With r2SCAN, we obtain for the (112) face of CaPd$_2$P$_2$ (I4/mmm) (P-terminated, with CaPd$_2$ beneath) an average surface stress (f$_{xx}$ + f$_{yy}$)/2 (positive in tension) of 0.8 N/m. Calculations on the (0001) face of ErMg$_2$ Laves phase (terminated by half a plane of Mg, with Er beneath) with r2SCAN yield an average surface stress (f$_{xx}$ + f$_{yy}$)/2 (positive in tension) of 1.2 N/m. Calculations on the (001) face of α-WSi$_2$ (Si-terminated, with W beneath) with r2SCAN yield an average surface stress (f$_{xx}$ + f$_{yy}$)/2 (positive in tension) of 0.7 N/m. Calculations on the (001) face of Y$_2$Co$_2$Cu (Immm) (Y-terminated, with Co$_2$Cu beneath) with r2SCAN yield an average surface stress (f$_{xx}$ + f$_{yy}$)/2 (positive in tension) of 2.2 N/m.